DFT results

Crystal, Symmetry, System, Method, Remark, Result
SrCoF6, R-3m, uniaxially strained by +0.75% along [1-100], DFT (PBEsol), -, net moment 0.12 μB/atom
Mg4Sn, Imma, -, r2SCAN meta-GGA, -, theoretical band gap 0.00 eV
rutile TiO2, -, "Cl diffusing interstitially, singly positive", RPA+ on r²SCAN's orbitals, this method missed its lab check, migration barrier (along [0 0 1]) 1.08 eV
(H3O)Cl·5H2O, Pbcm, -, r²SCAN+rVV10, -, energy above hull 2 meV/atom; cohesive energy 3.49 eV/atom; density 1.42 g/cm³
Co2CrGe, Fm-3m, -, r2SCAN meta-GGA, -, net moment 1.00 μB/atom
TlLu(CO3)2, C2/c, -, r²SCAN + spin-orbit coupling, -, valence spin splitting 0.00 meV; valence spin splitting coefficient α 0.00 eV Å; conduction spin splitting 0.00 meV; conduction spin splitting coefficient α 0.00 eV Å
Y2NiPt3Ga4, P-4m2, -, r2SCAN meta-GGA, -, resistivity times mean free path along worst axis 35.7 ×10⁻¹⁶ Ω m²
Zr4PtIn2Ga, I4/mmm, -, DFT (PBEsol), -, energy of formation -0.57 eV/atom
RuRhPt2, P4/mmm, -, RPA@r²SCAN, -, energy of formation 0.03 eV/atom
Hf2PdCu3, P4mm, -, r2SCAN meta-GGA, -, mean interband ε2 from 800 to 2500 nm 22
La2O2(CN2), P-3m1, 300 K, r2SCAN meta-GGA, -, lattice thermal conductivity within one 100 nm grain (a) 6.4 W/(m K); lattice thermal conductivity within one 100 nm grain (b) 6.4 W/(m K); lattice thermal conductivity within one 100 nm grain (c) 3.0 W/(m K)
Na2SrP4O12, P4/nbm, -, r2SCAN meta-GGA, -, mean Bader charge (Na) 0.90 e; mean Bader charge (Sr) 1.72 e; mean Bader charge (P) 3.86 e; mean Bader charge (O) -1.58 e
C8H6Te2, P21/c, -, r²SCAN+D3(BJ), doubtful, hole mass (harmonic mean over directions) 1.451 m_e
CdCoCr4S8, F-43m, -, r2SCAN meta-GGA, -, density 4.10 g/cm³; cohesive energy 4.06 eV/atom
LaIr2Al2B, P4/mmm, -, MS-PBEl, -, volume 16.8 Å³/atom
TiTa2P, Cmcm, -, r2SCAN meta-GGA, -, interband ε2 (3 eV) 18; interband ε2 (5 eV) 11